Calculated properties

Sn6Rh7Sc4 in Im-3m, no. 229 by r2SCAN => imaginary dielectric function ε2 (interband only) at 3 eV 15, imaginary dielectric function ε2 (interband only) at 5 eV 6.7